AgIF6 (space group Fm-3m, no. 225) by HSE06 hybrid DFT → cell volume V (32 atoms) 712.3 Å³
SnSi4C5 (space group P3m1, no. 156) by PET-OMAD-S (machine-learned potential) → unit cell volume 114.0 Å³, number of formula units Z 1, volume per atom 11.40 Å³
hexagonal La2O3 (space group P-3m1) by PET-OMAD-S (machine-learned potential) (remark: doubtful: it relaxed to a cell whose proportions differ from the given one's by over 8%) → unit cell volume 79.20 Å³, number of formula units Z 1
Ti2Ta2O9 (space group P2/m, no. 10) by r2SCAN meta-GGA → cell volume V 165.1 Å³, number of formula units Z 1
rutile GeO2 (space group P42/mnm, no. 136) by AM05 → volume of the conventional unit cell (Z = 2) 58.12 Å³
HfTiV10 (space group C2/m, no. 12) by HISS → unit-cell volume 341.2 Å³, number of formula units Z 2
NaPb2S3 (space group Immm) by r2SCAN meta-GGA → unit cell volume 291.4 Å³, number of formula units Z 2
Mg3SnO (space group Pm-3m) by TPSS → unit cell volume 83.96 Å³, number of atoms in the cell 5, volume per atom 16.79 Å³